| Formula | Space group | Case | Theory | Remark | Result |
|---|---|---|---|---|---|
| TlPa2S5 | I4/mcm | - | r²SCAN+rVV10 | - | Vzz at the Tl nucleus -1.69 ×10²¹ V/m²; η of the EFG at Tl 0.00 |
| Sr5Sb3F | I4/mcm | - | r²SCAN+rVV10 | - | number of 5s electrons per antimony atom in filled states 1.8; occupied Sb 5s band center relative to the valence band maximum -8.45 eV; number of 5p electrons per antimony atom in filled states 4.9; occupied Sb 5p band center relative to the valence band maximum -1.60 eV; number of 2p electrons per fluorine atom in filled states 5.8; occupied F 2p band center relative to the valence band maximum -7.36 eV |
| HfAuGa2 | P4/mmm | - | r²SCAN | - | volume per atom 17 A^3/atom |
| LiCrP2O7 | P21 | - | r²SCAN+U | - | average on-site force constant of Li 58 N/m; average on-site force constant of Cr 376 N/m; average on-site force constant of P 1025 N/m; average on-site force constant of O 380 N/m |
| RbAgO | I4/mmm | at 300 K | r²SCAN | - | lattice thermal conductivity (kL) 1.9 W/(m·K); lattice thermal conductivity κ_pure of isotopically pure material 1.9 W/(m·K); phonon thermal conductivity κph in grains of size 100 nm 1.5 W/(m·K); phononic thermal diffusivity 1.3 mm²/s; heat capacity at constant volume (Cv) 1.54 MJ/(m³ K); specific-heat-weighted anharmonic phonon linewidth in percent of frequency 2.8 |
| CaAgP | P-62m | p-type transport | HSE06 + SOC | - | thermopower S with 1e+18 carriers/cm³ at 300 K 262 μV K⁻¹; thermopower S with 1e+19 carriers/cm³ at 300 K 107 μV K⁻¹; thermopower S with 1e+20 carriers/cm³ at 300 K 34 μV K⁻¹ |
| Sc2SiSe | R-3m | -1.5% uniaxial strain along [11-20] | GGA-PBEsol | - | electronic DOS in a window of about ±0.2 eV centered on the Fermi energy 0.290 states/eV per atom; average Fermi velocity 4.644 10⁵ m/s; E(ε) − E(0) 1.178 meV per atom; axial stress under uniaxial loading (tensile positive) -1.105 GPa |
| BaAlPaO5 | C2/c | - | r²SCAN | - | ΔE_hull 63 meV per atom; E_coh 6.80 eV atom⁻¹; mass per unit volume 6.08 g cm⁻³; formation energy with SOC -3.541 eV atom⁻¹ |
| TlAg2IBr2 | P21/m | - | r²SCAN+rVV10 | - | Vzz at the Tl nucleus -4.32 ×10²¹ V/m²; η of the EFG at Tl 0.43; Vzz at the Ag nucleus 2.78 ×10²¹ V/m²; η of the EFG at Ag 0.45; Vzz at the I nucleus 29.8 ×10²¹ V/m²; η of the EFG at I 0.28 |
| CuCrSnSe4 | Imma | - | r²SCAN | - | B/G 2.05; vl 4.49 km s⁻¹; speed of sound (transverse waves) 2.44 km s⁻¹; average elastic wave velocity vm 2.72 km s⁻¹; Debye temperature 289 K; amorphous limit of the lattice thermal conductivity 0.66 W/(m·K) |
| Hf3Mn2Cu | P4/mmm | - | r²SCAN | - | Im ε_inter at ħω = 3 eV 11; Im ε_inter at ħω = 5 eV 11 |
| Zr2Fe2Ga | P4/mbm | - | r²SCAN | - | magnetisation μ0M 0.45 T; spin polarization P at the Fermi energy -12 % |
| LuCuIn | P-62m | - | r²SCAN | - | ρλ along the worst axis 41.6 ×10⁻¹⁶ Ω m² |
| ZrTi2MoZn2 | Cmmm | -1.5% uniaxial strain along [001] | HSE | - | volume per atom 17 A^3/atom |
| Zr5Ru4Ni | P4/mmm | - | r²SCAN+rVV10 | doubtful: it includes the strain energy of another functional's geometry | formation energy per atom -0.6 eV atom⁻¹ |
| AuSCl3 | C2/c | - | r²SCAN+rVV10 | - | NN S–S separation 1.94 angstrom; closest S–Cl contact distance 2.09 angstrom; closest Au–Cl contact distance 2.29 angstrom |